tetragonal V2WMn (P4/mmm, #123) / DFT-r2SCAN / heat of formation: -0.1 eV/atom
orthorhombic In2Bi (Immm, #71) / r2SCAN+rVV10 / heat of formation: 0.0 eV/atom
V3Zn2C (P4132) / DFT-r2SCAN / heat of formation: -0.3 eV/atom
Tl2LaYSe4 (P2/m) / r2SCAN+rVV10 / heat of formation: -1.6 eV/atom